DFT results

| crystal | space group | theory | remark | result |
|---|---|---|---|---|
| N1 O1 Se2 | P-1 | rVV10 | doubtful: two programs disagree under rVV10 | unit cell volume 309.7 Å³; number of formula units Z 4 |
| C15 ZrZn₂ | - | rev-vdW-DF2 | - | cell volume (24 atoms) 396.5 Å³; volume per atom 16.52 Å³ |